Computed values

Q: What does r²SCAN give for GdSb5O12 in R-3m?
A: The effective density of states in the valence band at 300 K is 3.7e+20 cm^-3, the valence-band separation E$_{v1}$ − E$_{v2}$ within the VBM spin channel is 0.05 eV and the E$_{VBM}$ − E$_{VBM}$(opposite spin) is 0.01 eV.

Q: What does r²SCAN+U give for MnBaF$_5$ in P2$_1$2$_1$2$_1$?
A: The effective density of states in the valence band at 300 K is 1.2e+20 cm^-3, the valence-band separation E$_{v1}$ − E$_{v2}$ within the VBM spin channel is 0.00 eV and the E$_{VBM}$ − E$_{VBM}$(opposite spin) is 2.38 eV.